Li2PdPt (I4/mmm) | r²SCAN+rVV10 | mean atomic volume: 13.4 Å3/atom
Fr2ThI4Br2 (I4/mmm) | r²SCAN+rVV10 | mean atomic volume: 45.1 Å3/atom